Simulation summary

[DFT-PBE] tetragonal Ta-Fe-Sn compound Ta5Fe4Sn4 (I4/m, tetragonal): unit cell volume (Z = 2) = 466.4 Å³
[DFT-PBEsol] tetragonal Ti-Ir-Cu compound TiIr2Cu (P4/mmm, tetragonal): unit cell volume (Z = 1) = 54.10 Å³, volume per atom = 13.52 Å³
[rev-vdW-DF2] monoclinic ZrPtS2Se2 (Pm, monoclinic): volume of the unit cell = 130.8 Å³, number of atoms in the cell = 6
[r2SCAN+rVV10] orthorhombic magnesium zinc telluride MgZn3Te4 (Pmn2_1, orthorhombic): unit cell volume = 470.7 Å³, number of formula units Z = 2
[DFT-PBEsol] Ga4Y3N7 (R3m): volume of the conventional unit cell (hexagonal axes, 42 atoms) = 483.2 Å³
[DFT-PBEsol] tetragonal scandium indium nitride ScInN2 (P-4m2, tetragonal): unit cell volume (4 atoms) = 59.35 Å³
[DFT-r2SCAN] cubic Ni-Al compound NiAl2 (Fm-3m, cubic): unit-cell volume = 179.3 Å³, number of formula units Z = 4
[r2SCAN+rVV10] orthorhombic AlTeBr (Pnnm, orthorhombic): cell volume V = 381.0 Å³, number of formula units Z = 4
[BEEF-vdW] trigonal Sn4S5Se3 (P3m1, trigonal) (remark: doubtful: it relaxed to a cell whose proportions differ from the given one's by over 8%): cell volume V = 325.1 Å³, number of formula units Z = 1, volume per atom = 27.09 Å³
[r2SCANh] MgGaON (Pca21): cell volume (16 atoms) = 186.1 Å³
[HISS] rhombohedral Cd3HgSb4As3P (R3m, rhombohedral): cell volume V (hexagonal axes) = 895.7 Å³, number of atoms in the cell = 36
[PET-OMat-S (machine-learned potential)] tetragonal barium vanadium manganese phosphide BaVMnP2 (I-4m2, tetragonal): unit cell volume = 201.0 Å³, number of atoms in the cell = 10
[DFT-r2SCAN] tetragonal hafnium platinum silicide HfPt2Si2 (I4/mmm, tetragonal): volume of the unit cell = 159.0 Å³, number of formula units Z = 2, volume per atom = 15.90 Å³
[PET-OMat-S (machine-learned potential)] orthorhombic Ta-W-Ni-Cu compound TaWNiCu (Pmmm, orthorhombic): conventional cell volume (Z = 1) = 56.69 Å³
[DFT-HSE06] chalcopyrite MgGeAs2: cell volume V = 394.9 Å³, number of formula units Z = 4
[RPBE] C14 TiCr2 (P63/mmc): cell volume (Z = 4) = 165.1 Å³, volume per atom = 13.76 Å³
[DFT-r2SCAN] monoclinic Nb-Ag-Au compound Nb16AgAu (C2/m, monoclinic): unit cell volume = 646.5 Å³, number of formula units Z = 2
[r2SCAN+rVV10] triclinic silver indium zirconium telluride AgInZrTe4 (P1, triclinic): cell volume V (Z = 8) = 1892 Å³
[DFT-PBE] cubic Al4AsN3 (P-43m, cubic): volume of the conventional unit cell = 106.5 Å³, number of atoms in the cell = 8
[r2SCAN+U] rhombohedral cobalt platinum oxide CoPtO2 (R-3m, rhombohedral): volume of the conventional unit cell (hexagonal axes, 12 atoms) = 123.1 Å³, volume per atom = 10.26 Å³
[DFT-HSE06] tetragonal Nb-Sn compound Nb7Sn (I4/mmm, tetragonal): cell volume V = 292.9 Å³, number of formula units Z = 2
[PET-OMAD-S (machine-learned potential)] tetragonal Mg-Rh-Ag compound Mg3RhAg2 (P4/mmm, tetragonal): unit cell volume = 99.75 Å³, number of atoms in the cell = 6, volume per atom = 16.63 Å³
[DFT-r2SCAN] L12 CrNi3: conventional cell volume = 44.01 Å³, number of formula units Z = 1
[r2SCAN+rVV10] orthorhombic cadmium telluride CdTe (Pbca, orthorhombic): volume of the conventional unit cell = 561.6 Å³, number of formula units Z = 8
[DFT-r2SCAN] Pt2TiIn (Pmmn): unit cell volume = 131.4 Å³, number of formula units Z = 2
[DFT-PBEsol] orthorhombic Ag-In compound Ag2In (Cmcm, orthorhombic): conventional cell volume = 219.6 Å³, number of atoms in the cell = 12, volume per atom = 18.30 Å³
[DFT-r2SCAN] cubic aluminum tin oxide Al2Sn2O7 (Fd-3m, cubic): unit cell volume (88 atoms) = 878.2 Å³
[DFT-r2SCAN] rhombohedral V3IrGeSi3 (R3, rhombohedral): volume of the unit cell (hexagonal axes, 24 atoms) = 320.8 Å³
[vdW-DF3-opt2] KAs4O6Br (P6/mmm): volume of the unit cell = 214.4 Å³, number of formula units Z = 1
[r2SCAN+rVV10] Tl3Pb2TaS6 (C2/m): cell volume (Z = 2) = 611.0 Å³
[DFT-PBEsol] BaPdNiGa (R3m): unit cell volume (hexagonal axes, Z = 3) = 259.9 Å³
[DFT-r2SCAN] tetragonal Sr-Pd-Sn-Bi compound Sr2Pd3Sn4Bi (P-4m2, tetragonal): unit cell volume (10 atoms) = 252.2 Å³, volume per atom = 25.22 Å³